DFT results

1. CdZn4Te5 in Cm, #8, (010) slab, 6.5 Å thick film: sX-LDA surface electron affinity χ 3.84 eV
2. Mg2HgCdSe4 in I-42m, #121, (101) slab, outermost layer a half-occupied layer of Hg, subsurface Se, from the bulk band edges: r²SCAN+rVV10 surface electron affinity χ 4.73 eV
3. CaLa2ZrO6 in R-3, #148, (10-10) slab, 6.9 Å thick film: DFT (PBEsol) surface electron affinity χ 2.04 eV
4. Sc2CF2 in P-3m1, #164, ultrathin sheet, 4-layer-thick film: HSE12s surface electron affinity χ 3.39 eV
5. InSeO3F in P-1, #2, (010) slab, 12.4 Å thick film: HSE06 hybrid DFT surface electron affinity χ 3.83 eV
6. TlCdBr3 in Pnma, #62, (001) slab, 15.2 Å thick film: HSE06 hybrid DFT surface electron affinity χ 3.15 eV
7. double perovskite Sr2NdBiO6, (001) slab, outermost layer 2 O, subsurface NdBi, from the bulk band edges: r2SCAN meta-GGA (remark: 4f levels left out) surface electron affinity χ 3.11 eV
8. HfTi2Pt4Sb4 in I-42m, #121, (101) slab, outermost layer a half-occupied layer of Sb, subsurface Pt, from the bulk band edges: HSE06 hybrid DFT surface electron affinity χ 3.45 eV
9. Pb4AsI5 in C2/m, #12, (100) slab, 9.6 Å thick film: HSE06 hybrid DFT surface electron affinity χ 3.86 eV
10. La3Au3Bi4 in I-43d, #220, (110) slab, outermost layer a half-occupied layer of Bi, subsurface LaAu, from the bulk band edges: HSE06 hybrid DFT surface electron affinity χ 3.79 eV
11. HfTiSi2O8 in Immm, #71, (001) slab, 9.6 Å thick film: HSE06 hybrid DFT surface electron affinity χ 5.53 eV
12. K2Sn2O3 in I213, (100) surface, ending in K4O2 over O, from the bulk band edges: HSE06 hybrid DFT (remark: The ionisation energy lies outside the usual range, so it may be wrong) surface electron affinity χ -0.14 eV